Na2Mg(CO3)2 (space group R-3); r²SCAN; stiffness coefficient c15: 5.8 GPa
BaYTl2 (space group P4/mmm); r²SCAN; principal component of the electric field gradient at the thallium site: 1.10 ×10²¹ V/m²; EFG asymmetry (Tl): 0.00
Be2Zn3S2Te3 (space group R3m); PET-OMat-S (machine-learned potential); wavenumber of the lowest-lying optical phonon at the Brillouin zone centre (negative if imaginary): 34.07 cm⁻¹
Tl3PaU3S8 (space group R-3m); r²SCAN+rVV10; energy above the convex hull: 66 meV/atom; cohesive energy: 5.19 eV/atom; density: 7.01 g/cc; energy of formation including the spin-orbit interaction: -1.377 eV/atom
BiN2F3 (space group P21/m); r²SCAN+rVV10 and r²SCAN; conduction-band Fröhlich electron–phonon coupling constant: 7.69; dimensionless Fröhlich hole–phonon coupling constant: 10.1; effective LO phonon energy ħω_LO: 40 meV
ScInTe3 (space group Cmc21), vacancy on the scandium sublattice; HSE (remark: further charges may be stable); (-2/-3) thermodynamic transition level above the valence band edge: 0.56 eV; (-2/-3) thermodynamic transition level below the conduction band edge: 0.60 eV
Ni3Zn2Ga2 (space group R-3m); r²SCAN; volume per atom: 12.8 Å3/atom
CaTaNO2 (space group P4mm); GGA-PBEsol; elastic stiffness constant C33: 101.3 GPa; elastic stiffness constant C44: 58.44 GPa; ν_H: 0.298; isotropic aggregate V_P: 5.455 km s⁻¹; S-wave velocity of the polycrystalline material: 2.929 km s⁻¹; elastic Debye temperature θ_D: 413.5 K
WC-type molybdenum phosphide (10-10)/β-ZrMo2O8 (001) interface; r²SCAN+rVV10 (remark: this method failed a lab check: work of separation); separation work: 0.428 J/m2
Li2YScSe4 (space group P2/m); r²SCAN; hole mass 2° off the bc-plane normal: 0.51 m_e; m_h* (2° from c): 1.1 m_e; hole effective mass along [010]: 1.2 m_e
Mg2Ga2Te2S3 (space group P-3m1); GLLB-SC; computed offset of the lowest direct bandgap above the fundamental bandgap with the GLLB-SC functional: 0.79 eV
Mn2Fe3Ga3 (space group Pmmm); r²SCAN; net magnetic moment μ: 1.69 μB per atom
BaYAgTeSe2 (space group Cmcm); r²SCAN+rVV10; volume per atom: 29.2 Å3/atom
Tl3GeTe3 (space group R-3), temperature: 300; r²SCAN+rVV10; lattice thermal conductivity along the c axis at 300 K (BTE, r2SCAN): 0.21 W/(m K)
Zr2NbAu (space group P4/mmm); r²SCAN; distance between the nearest zirconium and niobium atoms: 2.94 Å; distance between the nearest zirconium and gold atoms: 2.98 Å
Th7Os3 (space group P63mc); r²SCAN; Th 6d orbital occupancy per atom: 2.8; Th 6d-band center vs. E_F (occupied states): -2.05 eV; Th 5f orbital occupancy per atom: 0.5; Th 5f-band center vs. E_F (occupied states): -1.64 eV; Os 5d orbital occupancy per atom: 6.9; Os 5d-band center vs. E_F (occupied states): -2.50 eV
Ba2NbVO6 (space group I4/mmm), (211) surface; r²SCAN; surface energy γ: 1.22 J/m2
Sc5HfN5 (space group C2/m); r²SCAN+SOC; density of electronic states g(E) within roughly 0.4 eV on either side of the Fermi level: 0.279 states/eV per atom
AuSi (space group Cmcm); r²SCAN; mean Bader charge on gold atoms: -0.71 e; mean Bader charge on silicon atoms: 0.71 e
fcc silver (111)/orthorhombic SrCaSn (001) interface; r²SCAN+rVV10 (remark: this method failed a lab check: work of separation); separation work: 1.38 J/m2
Sr4Ag3Sn (space group Pmm2), +1% biaxial strain in the (001) plane; r²SCAN; unit cell dimension a: 4.568 Å; unit cell dimension b: 4.882 Å; c: 11.86 Å; density: 4.976 g/cc; mean distance to the closest neighbouring atom: 3.138 Å; shortest Sn–X distance (X in the first shell): 2.952 Å
AmMo(PO4)2 (space group C2/m); r²SCAN+U shifted to the HSE06 gap; computed absorption onset energy minus bandgap: 0.22 eV; optical absorption edge at 10 μm⁻¹ (direct transitions only): 6.15 eV; direct contribution to the absorption coefficient at 589 nm: 0.53 per μm; ideal solar cell efficiency for a 0.5 μm thick absorber with direct absorption only: 14.0 %
Zr2CoRhBi2 (space group Pm); r²SCAN shifted to the HSE06 gap; static index of refraction (electronic only): 4.18; ε_∞: 17.5; refractive index n (λ = 589 nm): 5.95; Δn (long-wavelength limit): 0.012; birefringence (λ = 589 nm): 0.148; optical absorption edge at 1 μm⁻¹ (direct transitions only): 1.74 eV
YbMnCoGe2 (space group I-4m2); r²SCAN; formation energy per atom: -0.49 eV/atom
ZrTiNiSi3 (space group Amm2); PET-OMat-S (machine-learned potential); wavenumber of the lowest-lying optical phonon at the Brillouin zone centre (negative if imaginary): 115.1 cm⁻¹
AcRh2Al5 (space group Immm); r²SCAN; mean Bader charge on actinium atoms: 1.63 e; mean Bader charge on rhodium atoms: -4.00 e; mean Bader charge on aluminum atoms: 1.27 e
Dy2Be2GeO7 (space group P-421m), at 300 K; r²SCAN; κ_L: 5.3 W/(m K); phonon thermal conductivity of the isotopically pure crystal: 5.4 W/(m K); phonon thermal conductivity for a grain size of 100 nm: 3.0 W/(m K); lattice heat diffusivity: 2.0 mm²/s; heat capacity at constant volume (C_v): 2.61 MJ/(m³ K); heat-capacity-weighted phonon–phonon linewidth in per cent of frequency: 2.2
Ca2BiVO6 (space group Cmc21), lanthanum atom occupying a calcium lattice site, in the growth that favours it most; r²SCAN with HSE06 band edges; formation energy in the +1 charge state with the Fermi level at the valence band maximum: -1.89 eV; formation energy in the 0 charge state with the Fermi level at the valence band maximum: 1.22 eV
CsNdSnS4 (space group P21/m); r²SCAN+rVV10; electron band mass: 0.82 m_e
LiCa7Ge3H3 (space group Pnma), hydrogen self-interstitial; r²SCAN with HSE06 band edges; zero-phonon line energy E_ZPL for capture of an electron by the defect with charge 0: 1.05 eV; reorganization energy for electron capture by the q = 0 defect: 0.98 eV
Sc2Pd2Ga3Al (space group Cm); r²SCAN; mean Sc Bader volume: 11.7 Å³; mean Pd Bader volume: 23.5 Å³; mean Ga Bader volume: 18.0 Å³; mean Al Bader volume: 10.5 Å³
zinc telluride (ZnTe), Cl(i) migration, singly positive; r²SCAN (remark: The final single points moved r2SCAN's barrier by -0.15 eV, so it depends on the k-points, or on which electronic state a run finds; this method missed its lab check); migration energy for three-dimensional diffusion: 0.57 eV